According to r²SCAN, Ag5Pb2O6 (P-31m, #162) has a DOS at the Fermi level (SOC included) of 0.10 per eV per atom.